| Crystal | Space group | Method | Result |
|---|---|---|---|
| Ca₂Ge (100)/ScVO₄ (110) heterojunction | - | r2SCAN+rVV10 with HSE06 band edges | valence band offset ΔEv (positive if lower in ScVO₄) 3.80 eV; conduction band offset ΔEc (positive if lower in ScVO₄) 0.35 eV |
| HfZrN₂I₂ | Pmm2 | HSE06 | calculated minimum direct band gap 2.38 eV; calculated energy gap including spin-orbit interaction 2.24 eV; calculated spin-orbit-corrected direct band-gap energy 2.24 eV |